compound & space group & theory & lattice specific heat C$_v$ at 298 K (harmonic phonons, ML potential) [J/(mol K)] \\
\hline
Sr$_3$MgZn$_3$ & Imm2 & a learned potential, harmonic, at constant volume, without any electrons' part, on a structure that the potential relaxed and DFT didn't & 170.8 \\
SrRu$_2$S$_5$ & Cmc2$_1$ & PET-MAD, harmonic, at constant volume, on a structure that the potential relaxed and DFT didn't & 175.2 \\
Zr2Al & P63/m & a learned potential, harmonic, at constant volume, without any electrons' part, on a structure that the potential relaxed and DFT didn't & 69.6 \\
Ta$_3$Sb$_4$ & C2/m & PET-MAD, harmonic, at constant volume, on a structure that the potential relaxed and DFT didn't & 168.0 \\
Ba$_2$CuInS$_4$ & P2$_1$/c & PET-MAD, harmonic, at constant volume, on a structure that the potential relaxed and DFT didn't & 188.0 \\
MgGeV$_2$O$_8$ & C2/m & a learned potential, harmonic, at constant volume, without any electrons' part, on a structure that the potential relaxed and DFT didn't & 210 \\
NiRh2Sb3 & P63/mmc & PET-MAD, harmonic, at constant volume, on a structure that the potential relaxed and DFT didn't & 144.0 \\
Ba$_2$Nb$_2$O$_7$ & Ima2 & a learned potential, harmonic, at constant volume, without any electrons' part, on a structure that the potential relaxed and DFT didn't & 217 \\
V3Fe5Zn2 & P4/nmm & PET-OMat, harmonic, at constant volume, on a structure that the potential relaxed and DFT didn't & 232 \\
CuZrO$_3$ & P-1 & PET-OMat, harmonic, at constant volume, on a structure that the potential relaxed and DFT didn't & 98.5 \\
Ba$_2$Al$_2$Se$_5$ & C2/c & PET-MAD, harmonic, at constant volume, on a structure that the potential relaxed and DFT didn't & 208.8 \\
Ga2GeO5 & P2/m & PET-MAD, harmonic, at constant volume, on a structure that the potential relaxed and DFT didn't & 143.2 \\
HfNbSi2 & P21/c & PET-MAD, harmonic, at constant volume, on a structure that the potential relaxed and DFT didn't & 88.4 \\
CuPtSe2 & P21/m & PET-MAD, harmonic, at constant volume, on a structure that the potential relaxed and DFT didn't & 94.8 \\